Simulation summary

[r2SCAN] Zr6Cu5Zn (space group Immm): intraband plasma frequency = 3.42 eV, root mean square (RMS) electron velocity on the Fermi surface = 3.97 ×10⁵ m/s, ρλ = 17.8 ×10⁻¹⁶ Ω m², minimum plasma energy ħω_p = 3.34 eV, maximum plasma energy ħω_p = 3.47 eV, resistivity scaling figure of merit ρλ for the best axis = 17.4 ×10⁻¹⁶ Ω m²
[r2SCAN] BaMg6Ag4 (0001) (space group P-6m2), Mg3Ag3 termination above BaMg3Ag: WF = 3.8 eV